DFT results

When YPd₄AuAl₂ [No. 139] is calculated with r²SCAN, the bare intraband plasma frequency ħω_p is 4.10 eV, the smallest principal Drude plasma energy ħω_p is 2.84 eV, the ħω of the lowest plasmon is 12.23 eV, the solar absorptance of an opaque sample is 43 %, the daylight transmittance of a 10 nm film is 24 % and the spectral width of the hyperbolic regime is 0.00 eV.
We ran r²SCAN on a (112̄0)-oriented ternary skutterudite Rh₂Ge₃Se₃ surface (outermost layer Ge₂Se₂, subsurface Rh₄Ge₂Se₂ and, on the other side, outermost layer Se, subsurface Ge) and found that its mean E_surf is 1.15 J m⁻² and its average isotropic surface stress (positive = tensile) is -0.1 N/m.
We ran GGA-PBEsol on VTiWSi₆ [No. 3] and found that its lowest zone-center optical phonon frequency (negative if imaginary) is 142.6 1/cm, its total EPC strength λ is 0.374 and its electronic MFP λ_e (T = 300 K) is 6.614 nm.
When holes in Ba₂BN₂F [No. 62] is calculated with r2SCAN with spin–orbit coupling, the maximum power factor divided by relaxation time at 300 K is 9.6 ×10¹⁰ W/(m K² s) and the maximum power factor divided by relaxation time at 600 K is 20 ×10¹⁰ W/(m K² s).
We ran r²SCAN on FeNi₂Rh₅ [No. 139] and found that its number of electrons in occupied 3d states per Fe atom is 6.4, its occupied Fe 3d band center relative to the Fermi level is -3.50 eV, its number of electrons in occupied 3d states per Ni atom is 8.7, its occupied Ni 3d band center relative to the Fermi level is -2.17 eV, its number of electrons in occupied 4d states per Rh atom is 8.3 and its occupied Rh 4d band center relative to the Fermi level is -2.90 eV.
We ran r2SCAN+rVV10 on BaAs₂P [No. 12] (absolute temperature 300 K) and found that its a-axis phonon thermal conductivity κ_ph is 2.3 W/m-K, its lattice thermal conductivity along the b axis is 2.2 W/m-K and its lattice thermal conductivity along the c axis is 2.7 W/m-K.
When Zr₆O₂N [No. 162] (lattice fixed to that of Zr₆C₂N) is calculated with WC, the density of states N(E) averaged over approximately E_F ± 0.2 eV is 0.576 states/eV per atom.
When C16H12MnN2O4 [P-1] is calculated with r2SCAN+rVV10, the energy above the convex hull is 219 meV/atom, the cohesive energy is 5.28 eV atom⁻¹ and the mass per unit volume is 1.78 g/cm³.
When Sr₄Zr₃O₁₀ [No. 139] (+2% [100] uniaxial strain) is calculated with rigid-ion Morse (force field), the atomic volume is 15 Å³ per atom.
When a defect pair of O-site N and O-site F (N_O–F_O) in magnesium monoxide is calculated with HSE, the pair binding energy (positive if bound) for F_O (q = +1) + N_O (q = +1) -> (F_O–N_O) (q = +2) is -0.38 eV, the pair binding energy (positive if bound) for F_O (q = +1) + N_O (q = 0) -> (F_O–N_O) (q = +1) is 0.08 eV and the pair binding energy (positive if bound) for F_O (q = +1) + N_O (q = -1) -> (F_O–N_O) (q = 0) is 0.54 eV.
We ran r²SCAN on the (011) surface of Ba4ZrN4 [P-1] (ending in Ba over Ba and N) (remark: The ionisation energy lies outside the usual range, so it may be wrong) and found that its γ_surf is 0.5 J m⁻².
When interstitial H in BaLu2O4 [Pnma] (in the growth that favours it most) is calculated with r2SCAN with HSE06 band edges, the E_form at the VBM (q = +1) is -1.54 eV and the E_form at the VBM (q = -1) is 5.68 eV.
We ran r²SCAN on BaMgBiH [No. 156] and found that its electron effective mass m* is 0.25 m₀.
We ran r²SCAN on BiCuZrS₄ [No. 74] and found that its average QTAIM charge of Bi is 1.37 e, its average QTAIM charge of Cu is 0.62 e, its average QTAIM charge of Zr is 2.15 e and its average QTAIM charge of S is -1.04 e.
When CuAu₄Al [No. 65] is calculated with r²SCAN, the avg. Im ε_inter for λ from 800 to 2500 nm is 27.
We ran r²SCAN on Ni₂RuInC [No. 123] and found that its Re ε_r at 633 nm wavelength is 1.2 and its imaginary part of the dielectric function at 633 nm is 18.
When Fr₂NaAu₂ [No. 15] is calculated with r²SCAN, the number of electrons in occupied 5d states per Au atom is 9.9 and the occupied Au 5d band center relative to the Fermi level is -4.01 eV.
When Si vacancy migration in ordered TiGe₀.₂₅Si₀.₇₅ [No. 11] (path: the easiest) is calculated with r2SCAN on a learned potential's paths, the activation barrier for hopping is 1.17 eV.
When tetragonal strontium titanium trioxide [No. 140] is calculated with PET-MAD-S 1.6 (machine-learned potential), the lowest zone-center optical phonon frequency (negative if imaginary) is -78.17 1/cm.
When Ca₂YMn₃O₉ [No. 62] is calculated with r2SCAN+U, the avg. Bader vol. (Ca) is 11.0 Å^3, the avg. Bader vol. (Y) is 11.8 Å^3, the avg. Bader vol. (Mn) is 6.8 Å^3 and the avg. Bader vol. (O) is 11.7 Å^3.
When Ra₂ScReO₆ [No. 225] is calculated with r²SCAN, the Ra-6d N(E_F) per eV per Ra atom is 0.060, the Sc-3d N(E_F) per eV per Sc atom is 0.11, the Re-5d N(E_F) per eV per Re atom is 2.29 and the O-2p N(E_F) per eV per O atom is 0.25.
We ran r²SCAN on Ba₂SrGa₂Si₂ [No. 71] and found that its plasma frequency is 2.27 eV, its root mean square (RMS) electron velocity on the Fermi surface is 4.53 ×10⁵ m/s, its product of electrical resistivity ρ and carrier mean free path λ is 44.1 ×10⁻¹⁶ Ω m², its ω_p,min is 0.70 eV, its max. plasma freq. is 3.20 eV and its figure of merit ρλ along the optimal transport axis is 23.0 ×10⁻¹⁶ Ω m².
When NaInPo₂ [No. 140] is calculated with r2SCAN+rVV10, the m*_DOS (electrons) is 0.19 m₀, the effective conduction band density of states (300 K) is 2.1e+18 per cm³, the energy separation between the two lowest conduction bands is 2.06 eV, the hole mass is 0.61 m₀, the hole DOS effective mass is 1.7 m₀ and the valence band effective density of states N_v at 300 K is 5.5e+19 per cm³.
We ran r²SCAN on YScPt₂Ga₂ [No. 164] and found that its superconducting energy gap is 0.19 meV, its relative spread of SC gap values is 43 %, its superconducting London penetration depth is 49 nm, its coherence length is 450 nm, its phonon-enhanced Sommerfeld coefficient is 10 mJ/(K² mol of formula units) and its density of states at the Fermi level for both spins is 0.45 per eV per atom.
We ran r²SCAN on MgIrPd₂B [No. 123] and found that its computed bandgap is 0.0 eV.
When electrons in Ba₃W₂O₉ [No. 166] is calculated with r2SCAN with spin–orbit coupling, the Seebeck coefficient S at T = 300 K and doping concentration 1e+18 cm⁻³ is -521 uV/K, the Seebeck coefficient S at T = 300 K and doping concentration 1e+19 cm⁻³ is -326 uV/K, the Seebeck coefficient S at T = 300 K and doping concentration 1e+20 cm⁻³ is -151 uV/K and the Seebeck coefficient S at T = 300 K and doping concentration 1e+21 cm⁻³ is -40 uV/K.
When MnSnS₃ [No. 62] is calculated with r2SCAN+rVV10, the elastic constant C44 is 17.4 GPa, the elastic constant C55 is 23.8 GPa and the elastic constant C66 is 40.7 GPa.
We ran r²SCAN on Pd₄Al₃Ge [No. 146] and found that its number of electrons in occupied 4p states per Ge atom is 2.7 and its occupied Ge 4p band center relative to the Fermi level is -4.70 eV.
We ran r2SCAN with spin–orbit coupling on ZnIn2SnSb4 [I-42m] (remark: The undoped crystal's own electrons and holes change the coefficient by 10 μV/K or more up to 10¹⁹ per cm³ at 300 K, up to 10¹⁹ at 600 K and up to 10²⁰ at 900 K, and the second set's often at heavier doping and lower temperature too. Those values, of which some even have their sign reversed, hang on the gap, and on giving electrons and holes the same relaxation time. r2SCAN usually makes a gap too narrow. HSE06 gives these bands a gap of 0.22 eV) and found that its intrinsic carrier conc. (T = 300 K) is 4e+17 per cm³, its intrinsic carrier conc. (T = 600 K) is 3.4e+18 per cm³ and its intrinsic carrier conc. (T = 900 K) is 1.1e+19 per cm³.
When Rb₂AuH₅ [No. 107] (+2.4% isotropic strain within the (001) plane) is calculated with GGA-PBEsol, the atomic volume is 20 Å³ per atom.
When Y₆GeAs₂Se₃ [No. 12] is calculated with r²SCAN, the lightness (L*) is 59, the CIELAB a* is 1, the CIE 1976 b* coordinate is -3 and the metric chroma C*_ab is 3.
When Dy₂FeGa₆ [No. 225] is calculated with r²SCAN, the E_f is -0.5 eV atom⁻¹.